{"formula": "Ag2BaCl6", "sg": "Immm, no. 71", "xc": "r²SCAN+rVV10", "plasma frequency ωp [eV]": 2.55, "RMS Fermi velocity [×10⁵ m/s]": 4.47, "product of resistivity and mean free path [×10⁻¹⁶ Ω m²]": 34.9, "minimum plasma frequency [eV]": 1.68, "largest principal plasma frequency [eV]": 3.37, "electrical resistivity times electron mean free path (ρ·λ) for transport along the best axis [×10⁻¹⁶ Ω m²]": 21.1}
{"formula": "InLa2CaC", "sg": "P4/mmm, no. 123", "xc": "DFT (r2SCAN)", "plasma frequency ωp [eV]": 3.16, "RMS Fermi velocity [×10⁵ m/s]": 3.24, "product of resistivity and mean free path [×10⁻¹⁶ Ω m²]": 17.1, "minimum plasma frequency [eV]": 3.01, "largest principal plasma frequency [eV]": 3.23, "electrical resistivity times electron mean free path (ρ·λ) for transport along the best axis [×10⁻¹⁶ Ω m²]": 17.0}
{"formula": "SnAlSe2", "sg": "I4/mcm, no. 140", "xc": "r²SCAN+rVV10", "plasma frequency ωp [eV]": 3.61, "RMS Fermi velocity [×10⁵ m/s]": 6.66, "product of resistivity and mean free path [×10⁻¹⁶ Ω m²]": 29.1, "minimum plasma frequency [eV]": 2.34, "largest principal plasma frequency [eV]": 5.31, "electrical resistivity times electron mean free path (ρ·λ) for transport along the best axis [×10⁻¹⁶ Ω m²]": 17.2}
{"formula": "Bi2Sc4AsSe", "sg": "P2/m, no. 10", "xc": "DFT (r2SCAN)", "plasma frequency ωp [eV]": 3.34, "RMS Fermi velocity [×10⁵ m/s]": 5.33, "product of resistivity and mean free path [×10⁻¹⁶ Ω m²]": 24.2, "minimum plasma frequency [eV]": 2.95, "largest principal plasma frequency [eV]": 3.54, "electrical resistivity times electron mean free path (ρ·λ) for transport along the best axis [×10⁻¹⁶ Ω m²]": 22.3}
{"formula": "AuZr4C2S", "sg": "P-6m2, no. 187", "xc": "DFT (r2SCAN)", "plasma frequency ωp [eV]": 3.19, "RMS Fermi velocity [×10⁵ m/s]": 3.71, "product of resistivity and mean free path [×10⁻¹⁶ Ω m²]": 21.3, "minimum plasma frequency [eV]": 2.14, "largest principal plasma frequency [eV]": 3.60, "electrical resistivity times electron mean free path (ρ·λ) for transport along the best axis [×10⁻¹⁶ Ω m²]": 17.8}
{"formula": "Ga4Au3Sr", "sg": "P4/mmm, no. 123", "xc": "DFT (r2SCAN)", "plasma frequency ωp [eV]": 6.06, "RMS Fermi velocity [×10⁵ m/s]": 9.31, "product of resistivity and mean free path [×10⁻¹⁶ Ω m²]": 12.9, "minimum plasma frequency [eV]": 4.44, "largest principal plasma frequency [eV]": 6.72, "electrical resistivity times electron mean free path (ρ·λ) for transport along the best axis [×10⁻¹⁶ Ω m²]": 10.4}
{"formula": "Ti3CAsN", "sg": "P-3m1", "xc": "DFT (r2SCAN)", "plasma frequency ωp [eV]": 2.94, "RMS Fermi velocity [×10⁵ m/s]": 4.14, "product of resistivity and mean free path [×10⁻¹⁶ Ω m²]": 24.8, "minimum plasma frequency [eV]": 2.54, "largest principal plasma frequency [eV]": 3.13, "electrical resistivity times electron mean free path (ρ·λ) for transport along the best axis [×10⁻¹⁶ Ω m²]": 22.0}
{"formula": "Al3Cu2Ba2", "sg": "C2/m, no. 12", "xc": "DFT (r2SCAN)", "plasma frequency ωp [eV]": 3.77, "RMS Fermi velocity [×10⁵ m/s]": 5.30, "product of resistivity and mean free path [×10⁻¹⁶ Ω m²]": 19.8, "minimum plasma frequency [eV]": 3.42, "largest principal plasma frequency [eV]": 4.30, "electrical resistivity times electron mean free path (ρ·λ) for transport along the best axis [×10⁻¹⁶ Ω m²]": 17.2}
{"formula": "Pd2YGe2", "sg": "P4/nmm, no. 129", "xc": "DFT (r2SCAN)", "plasma frequency ωp [eV]": 5.05, "RMS Fermi velocity [×10⁵ m/s]": 5.92, "product of resistivity and mean free path [×10⁻¹⁶ Ω m²]": 12.1, "minimum plasma frequency [eV]": 3.93, "largest principal plasma frequency [eV]": 5.52, "electrical resistivity times electron mean free path (ρ·λ) for transport along the best axis [×10⁻¹⁶ Ω m²]": 10.2}
{"formula": "CuIrCa2N", "sg": "P4/mmm, no. 123", "xc": "DFT (r2SCAN)", "plasma frequency ωp [eV]": 4.75, "RMS Fermi velocity [×10⁵ m/s]": 6.67, "product of resistivity and mean free path [×10⁻¹⁶ Ω m²]": 15.4, "minimum plasma frequency [eV]": 2.99, "largest principal plasma frequency [eV]": 7.07, "electrical resistivity times electron mean free path (ρ·λ) for transport along the best axis [×10⁻¹⁶ Ω m²]": 7.32}
{"formula": "Pd3SbO8", "sg": "R-3m, no. 166", "xc": "DFT (r2SCAN)", "plasma frequency ωp [eV]": 1.63, "RMS Fermi velocity [×10⁵ m/s]": 2.22, "product of resistivity and mean free path [×10⁻¹⁶ Ω m²]": 43.8, "minimum plasma frequency [eV]": 1.29, "largest principal plasma frequency [eV]": 2.16, "electrical resistivity times electron mean free path (ρ·λ) for transport along the best axis [×10⁻¹⁶ Ω m²]": 26.7}
{"formula": "MnCuSeS", "sg": "R3m, no. 160", "xc": "DFT (r2SCAN)", "plasma frequency ωp [eV]": 2.73, "RMS Fermi velocity [×10⁵ m/s]": 3.51, "product of resistivity and mean free path [×10⁻¹⁶ Ω m²]": 24.8, "minimum plasma frequency [eV]": 2.25, "largest principal plasma frequency [eV]": 2.94, "electrical resistivity times electron mean free path (ρ·λ) for transport along the best axis [×10⁻¹⁶ Ω m²]": 21.6}
{"formula": "IrHf3N", "sg": "Cmcm, no. 63", "xc": "DFT (r2SCAN)", "plasma frequency ωp [eV]": 2.87, "RMS Fermi velocity [×10⁵ m/s]": 3.69, "product of resistivity and mean free path [×10⁻¹⁶ Ω m²]": 23.3, "minimum plasma frequency [eV]": 2.21, "largest principal plasma frequency [eV]": 3.21, "electrical resistivity times electron mean free path (ρ·λ) for transport along the best axis [×10⁻¹⁶ Ω m²]": 18.6}
{"formula": "Bi2InFr", "sg": "C2/c, no. 15", "xc": "r²SCAN+rVV10", "plasma frequency ωp [eV]": 0.59, "RMS Fermi velocity [×10⁵ m/s]": 3.29, "product of resistivity and mean free path [×10⁻¹⁶ Ω m²]": 539, "minimum plasma frequency [eV]": 0.41, "largest principal plasma frequency [eV]": 0.73, "electrical resistivity times electron mean free path (ρ·λ) for transport along the best axis [×10⁻¹⁶ Ω m²]": 354}
{"formula": "Y5AlSi5", "sg": "Cmcm", "xc": "DFT (r2SCAN)", "plasma frequency ωp [eV]": 2.59, "RMS Fermi velocity [×10⁵ m/s]": 3.37, "product of resistivity and mean free path [×10⁻¹⁶ Ω m²]": 26.6, "minimum plasma frequency [eV]": 2.20, "largest principal plasma frequency [eV]": 3.12, "electrical resistivity times electron mean free path (ρ·λ) for transport along the best axis [×10⁻¹⁶ Ω m²]": 18.2}
{"formula": "V2Co3Pt", "sg": "Cmmm", "xc": "DFT (r2SCAN)", "plasma frequency ωp [eV]": 2.81, "RMS Fermi velocity [×10⁵ m/s]": 2.38, "product of resistivity and mean free path [×10⁻¹⁶ Ω m²]": 15.8, "minimum plasma frequency [eV]": 2.29, "largest principal plasma frequency [eV]": 3.56, "electrical resistivity times electron mean free path (ρ·λ) for transport along the best axis [×10⁻¹⁶ Ω m²]": 10.0}
{"formula": "Zn2PdMg4", "sg": "R-3m, no. 166", "xc": "DFT (r2SCAN)", "plasma frequency ωp [eV]": 5.96, "RMS Fermi velocity [×10⁵ m/s]": 8.94, "product of resistivity and mean free path [×10⁻¹⁶ Ω m²]": 13.3, "minimum plasma frequency [eV]": 5.29, "largest principal plasma frequency [eV]": 6.26, "electrical resistivity times electron mean free path (ρ·λ) for transport along the best axis [×10⁻¹⁶ Ω m²]": 12.3}
{"formula": "Ag5Se2F2", "sg": "C2/m, no. 12", "xc": "DFT (r2SCAN)", "plasma frequency ωp [eV]": 1.65, "RMS Fermi velocity [×10⁵ m/s]": 2.49, "product of resistivity and mean free path [×10⁻¹⁶ Ω m²]": 47.2, "minimum plasma frequency [eV]": 1.23, "largest principal plasma frequency [eV]": 2.12, "electrical resistivity times electron mean free path (ρ·λ) for transport along the best axis [×10⁻¹⁶ Ω m²]": 28.3}
{"formula": "CrTaSi", "sg": "Pnma, no. 62", "xc": "DFT (r2SCAN)", "plasma frequency ωp [eV]": 1.47, "RMS Fermi velocity [×10⁵ m/s]": 2.37, "product of resistivity and mean free path [×10⁻¹⁶ Ω m²]": 56.9, "minimum plasma frequency [eV]": 1.39, "largest principal plasma frequency [eV]": 1.59, "electrical resistivity times electron mean free path (ρ·λ) for transport along the best axis [×10⁻¹⁶ Ω m²]": 51.7}
{"formula": "Am3AlCoS7", "sg": "P6_3, no. 173", "xc": "DFT (r2SCAN)", "plasma frequency ωp [eV]": 0.49, "RMS Fermi velocity [×10⁵ m/s]": 0.55, "product of resistivity and mean free path [×10⁻¹⁶ Ω m²]": 126, "minimum plasma frequency [eV]": 0.47, "largest principal plasma frequency [eV]": 0.51, "electrical resistivity times electron mean free path (ρ·λ) for transport along the best axis [×10⁻¹⁶ Ω m²]": 105}
{"formula": "Zn17HfLa", "sg": "R3m, no. 160", "xc": "DFT (r2SCAN)", "plasma frequency ωp [eV]": 3.89, "RMS Fermi velocity [×10⁵ m/s]": 7.03, "product of resistivity and mean free path [×10⁻¹⁶ Ω m²]": 23.8, "minimum plasma frequency [eV]": 3.80, "largest principal plasma frequency [eV]": 4.05, "electrical resistivity times electron mean free path (ρ·λ) for transport along the best axis [×10⁻¹⁶ Ω m²]": 23.1}
{"formula": "Ir4Zr7La3", "sg": "C2/m, no. 12", "xc": "DFT (r2SCAN)", "plasma frequency ωp [eV]": 2.21, "RMS Fermi velocity [×10⁵ m/s]": 2.20, "product of resistivity and mean free path [×10⁻¹⁶ Ω m²]": 24.1, "minimum plasma frequency [eV]": 2.02, "largest principal plasma frequency [eV]": 2.47, "electrical resistivity times electron mean free path (ρ·λ) for transport along the best axis [×10⁻¹⁶ Ω m²]": 19.0}
{"formula": "Y2CaTe3", "sg": "Immm, no. 71", "xc": "r²SCAN+rVV10", "plasma frequency ωp [eV]": 4.34, "RMS Fermi velocity [×10⁵ m/s]": 6.94, "product of resistivity and mean free path [×10⁻¹⁶ Ω m²]": 18.7, "minimum plasma frequency [eV]": 3.64, "largest principal plasma frequency [eV]": 4.72, "electrical resistivity times electron mean free path (ρ·λ) for transport along the best axis [×10⁻¹⁶ Ω m²]": 16.5}
{"formula": "Nb3CoTe8", "sg": "P-6m2, no. 187", "xc": "r²SCAN+rVV10", "plasma frequency ωp [eV]": 2.13, "RMS Fermi velocity [×10⁵ m/s]": 3.12, "product of resistivity and mean free path [×10⁻¹⁶ Ω m²]": 36.6, "minimum plasma frequency [eV]": 0.72, "largest principal plasma frequency [eV]": 2.56, "electrical resistivity times electron mean free path (ρ·λ) for transport along the best axis [×10⁻¹⁶ Ω m²]": 25.3}
{"formula": "GaRh2Y", "sg": "R-3m, no. 166", "xc": "DFT (r2SCAN)", "plasma frequency ωp [eV]": 2.78, "RMS Fermi velocity [×10⁵ m/s]": 3.32, "product of resistivity and mean free path [×10⁻¹⁶ Ω m²]": 23.0, "minimum plasma frequency [eV]": 2.32, "largest principal plasma frequency [eV]": 3.53, "electrical resistivity times electron mean free path (ρ·λ) for transport along the best axis [×10⁻¹⁶ Ω m²]": 14.9}
{"formula": "Ga4Cu3RuLa2", "sg": "P-4m2, no. 115", "xc": "DFT (r2SCAN)", "plasma frequency ωp [eV]": 3.75, "RMS Fermi velocity [×10⁵ m/s]": 4.47, "product of resistivity and mean free path [×10⁻¹⁶ Ω m²]": 16.8, "minimum plasma frequency [eV]": 2.35, "largest principal plasma frequency [eV]": 4.29, "electrical resistivity times electron mean free path (ρ·λ) for transport along the best axis [×10⁻¹⁶ Ω m²]": 13.3}
{"formula": "BiPtTi6", "sg": "Pm-3, no. 200", "xc": "DFT (r2SCAN)", "plasma frequency ωp [eV]": 1.89, "RMS Fermi velocity [×10⁵ m/s]": 1.88, "product of resistivity and mean free path [×10⁻¹⁶ Ω m²]": 29.4}
{"formula": "Mg3Sc", "sg": "Fm-3m, no. 225", "xc": "DFT (r2SCAN)", "plasma frequency ωp [eV]": 4.68, "RMS Fermi velocity [×10⁵ m/s]": 6.06, "product of resistivity and mean free path [×10⁻¹⁶ Ω m²]": 13.8}
{"formula": "MgAu3Zn2", "sg": "Cmmm", "xc": "DFT (r2SCAN)", "plasma frequency ωp [eV]": 7.62, "RMS Fermi velocity [×10⁵ m/s]": 12.5, "product of resistivity and mean free path [×10⁻¹⁶ Ω m²]": 11.0, "minimum plasma frequency [eV]": 7.36, "largest principal plasma frequency [eV]": 8.07, "electrical resistivity times electron mean free path (ρ·λ) for transport along the best axis [×10⁻¹⁶ Ω m²]": 10.0}
{"formula": "InY6As2Se3", "sg": "C2/m, no. 12", "xc": "r²SCAN+rVV10", "plasma frequency ωp [eV]": 3.13, "RMS Fermi velocity [×10⁵ m/s]": 5.79, "product of resistivity and mean free path [×10⁻¹⁶ Ω m²]": 30.3, "minimum plasma frequency [eV]": 2.93, "largest principal plasma frequency [eV]": 3.28, "electrical resistivity times electron mean free path (ρ·λ) for transport along the best axis [×10⁻¹⁶ Ω m²]": 27.0}
{"formula": "Ga4Ni6Y", "sg": "P-6m2, no. 187", "xc": "DFT (r2SCAN)", "plasma frequency ωp [eV]": 3.57, "RMS Fermi velocity [×10⁵ m/s]": 3.24, "product of resistivity and mean free path [×10⁻¹⁶ Ω m²]": 14.0, "minimum plasma frequency [eV]": 3.50, "largest principal plasma frequency [eV]": 3.72, "electrical resistivity times electron mean free path (ρ·λ) for transport along the best axis [×10⁻¹⁶ Ω m²]": 12.5}
{"formula": "Pt5RhV2", "sg": "Amm2, no. 38", "xc": "DFT (r2SCAN)", "plasma frequency ωp [eV]": 3.26, "RMS Fermi velocity [×10⁵ m/s]": 2.50, "product of resistivity and mean free path [×10⁻¹⁶ Ω m²]": 13.0, "minimum plasma frequency [eV]": 2.89, "largest principal plasma frequency [eV]": 3.49, "electrical resistivity times electron mean free path (ρ·λ) for transport along the best axis [×10⁻¹⁶ Ω m²]": 11.9}